{"compound": "tetragonal BaF4Sn", "method": "r2SCAN+rVV10", "exfoliation energy [meV/Å²]": 19.9}